Computed values

Hf2Cu2PbSiAs2 [P-4m2] | hybrid DFT (HSE06) | density of states within about 0.2 eV of the Fermi level: 0.087 states/eV per atom
Rh2In2Sn intermetallic [P-3m1, No. 164], (0001) in-plane biaxial strain of -1.5% | DFT (r2SCAN) | density of states within about 0.2 eV of the Fermi level: 0.392 states/eV per atom | energy relative to the unstrained cell: 6.405 meV/atom | mean in-plane stress, positive in tension: -3.610 GPa
CaAlNi4 [F-43m] | LAK | density of states within about 0.2 eV of the Fermi level: 0.715 states/eV per atom
Mg2Au3Sb [P-3m1] | DFT (r2SCAN) | density of states within about 0.2 eV of the Fermi level: 0.279 states/eV per atom | Drude plasma energy (mean over directions): 6.461 eV | Drude plasma energy (in the basal plane): 5.923 eV | Drude plasma energy (along c): 7.421 eV | resistivity times mean free path, ρλ (mean over directions): 12.82 10⁻¹⁶ Ω m² | resistivity times mean free path, ρλ (in the basal plane): 14.71 10⁻¹⁶ Ω m²
Ca2GaSn [P4/mmm] | hybrid DFT (HSE06) | density of states within about 0.2 eV of the Fermi level: 0.307 states/eV per atom | mean Fermi velocity: 10.07 10⁵ m/s
copper phosphide Cu2P [P4/nmm, No. 129] | DFT (r2SCAN) | density of states within about 0.2 eV of the Fermi level: 0.312 states/eV per atom
ScAg2Al3 intermetallic [P6/mmm, No. 191], lattice parameters set to ScCu2Al3 values | AM05 | density of states within about 0.2 eV of the Fermi level: 0.274 states/eV per atom
HfZrCo2Zn [Imm2] | HSE12s | density of states within about 0.2 eV of the Fermi level: 0.554 states/eV per atom | shear modulus (Hill average): 35.47 GPa | Young's modulus (Hill average): 98.82 GPa | Poisson's ratio (Hill average): 0.393 | longitudinal speed of sound in a polycrystal: 4.526 km/s | transverse speed of sound in a polycrystal: 1.901 km/s
hafnium tantalum oxide Hf3TaO [Pm-3m, No. 221], +1.5% strain applied along the [110] axis | OFR2 | density of states within about 0.2 eV of the Fermi level: 0.485 states/eV per atom | energy relative to the unstrained cell: 2.674 meV/atom | uniaxial stress, positive in tension: 3.295 GPa
SrLa7 intermetallic [Immm, No. 71] | hybrid DFT (HSE06) | density of states within about 0.2 eV of the Fermi level: 1.300 states/eV per atom
NiSi2 [Fm-3m], +1.5% biaxial strain in the (110) plane | DFT (PBEsol) | density of states within about 0.2 eV of the Fermi level: 0.305 states/eV per atom | mean Fermi velocity: 6.546 10⁵ m/s | energy relative to the unstrained cell: 4.267 meV/atom | mean in-plane stress, positive in tension: 3.525 GPa
platinum iridium silicide PtIr2Si2 [P-3m1, No. 164] | DFT (r2SCAN) | density of states within about 0.2 eV of the Fermi level: 0.461 states/eV per atom